Simulation summary

| Crystal | Symmetry | Case | Method | Calculated smallest direct gap [eV] | observed |
|---|---|---|---|---|---|
| Cs2TiClBr5 | I4mm | (100) surface, 7.5 Å film | HISS+SOC | 3.447 | - |
| Ra3SrO4 | Cmmm | - | HISS+SOC | 3.248 | - |
| KSrSCl | R3m, No. 160 | - | HSE | 4.279 | - |
| tetragonal bismuth chloride oxide | P4/nmm, No. 129 | - | r2SCAN+D3(BJ) | 3.431 | smallest direct gap = 3.5 eV (298 K, optical absorption) |
| calcium bismuth oxide CaBi2O4 | Fd-3m, No. 227 | - | sX-LDA | 2.501 | - |
| KCu2PO4 | I-42m, No. 121 | - | LC-ωPBE | 8.441 | - |
| Sr5TaSb3O15 | P3m1, No. 156 | - | HSE | 2.848 | - |
| francium cesium sodium antimonide FrCsNaSb | P-3m1, No. 164 | - | vdW-DF-cx | 0.410 | - |